{"compound": "Ba4PdCu3", "space_group": "Pmm2", "method": "r2SCAN meta-GGA", "elastic stiffness constant C44 [GPa]": 11.4, "elastic stiffness constant C55 [GPa]": 13.1, "elastic stiffness constant C66 [GPa]": 12.0}
{"compound": "CaPtO3(011)/hexagonal molybdenum ditelluride (0001), fit 2", "method": "r2SCAN+rVV10 with HSE06 band edges", "valence band offset of CaPtO3 with respect to MoTe2 [eV]": -1.14, "conduction band offset of CaPtO3 with respect to MoTe2 [eV]": 0.758}
{"compound": "Ba6RhF", "space_group": "C2/m", "method": "r2SCAN+rVV10", "dNN(Ba–F) [Å]": 2.88, "dNN(Ba–Rh) [Å]": 3.01}
{"compound": "ZrNi2Al3", "space_group": "P6/mmm", "method": "r2SCAN meta-GGA", "calculated band gap Eg [eV]": 0.00}
{"compound": "SrSbO3", "space_group": "C2/m", "method": "SevenNet-l3i5 (machine-learned potential)", "V/N [Å^3/atom]": 14.8}
{"compound": "Fe3Co9Si4", "space_group": "P63/mmc", "method": "r2SCAN meta-GGA", "largest atomic magnetic moment [μB]": 2.86, "saturation magnetic polarisation Js [T]": 1.01, "magnitude of the spin polarisation P at the Fermi energy [%]": 18, "energy by which FM order is favored over the best competing order [meV per magnetic atom]": 34}
{"compound": "Sn2Ge7Si3", "space_group": "Cm", "system": "Bi dopant on a Sn site (Bi_Sn) (next to 3 Ge and 1 Si), 1/6 substitution", "method": "HSE06 hybrid DFT", "remark": "doubtful", "substitutional energy [eV]": 1.07}
{"compound": "BiGaTi2S6", "space_group": "P21/m", "method": "r2SCAN meta-GGA", "elastic stiffness constant C11 [GPa]": 73.0, "elastic stiffness constant C12 [GPa]": 17.7, "elastic stiffness constant C13 [GPa]": 18.2, "elastic stiffness constant C22 [GPa]": 114, "elastic stiffness constant C23 [GPa]": 24.4, "elastic stiffness constant C33 [GPa]": 87.8}